Computed values

VCl$_{2}$F (space group #12); r2SCAN+U+rVV10 shifted to the HSE06 gap; calculated absorption onset energy minus bandgap: 0.00 eV; direct-transition absorption onset at α = 10 × 10⁴ cm⁻¹: 2.75 eV; direct-transition absorption coefficient α(589 nm): 0.00 per μm; ideal solar cell efficiency for a 0.5 μm thick absorber with direct absorption only: 6.0 %
dipotassium rhodizonate (KC$_{3}$O$_{3}$); r2SCAN shifted to the HSE06 gap; calculated absorption onset energy minus bandgap: 0.10 eV; direct-transition absorption onset at α = 10 × 10⁴ cm⁻¹: 1.90 eV